Computed values

We ran Boltzmann equation in r2SCAN on rhombohedral Na₅BrCl₄ (R-3m) and found that its r2SCAN BTE coherent share of κ_lat at 300 K is 13 %, its κl,avg at T = 300 K (r²SCAN) is 2.54 W/(m·K), its κL anisotropy (max/min) at 300 K from the r²SCAN phonon BTE is 1.43, its r2SCAN BTE phonon thermal conductivity κph in the direction of poorest heat conduction at 300 K is 1.97 W/(m·K) and its average phonon linewidth-to-frequency ratio at 300 K from the Boltzmann transport equation with r2SCAN is 3.9 %.